First-principles data

RuGa2 (Fddd) by r2SCAN → average electronic contribution to the dielectric constant 24.88
Ba1 La1 Mg1 Nb1 O6 (F-43m) by r2SCAN → average electronic contribution to the dielectric constant 4.66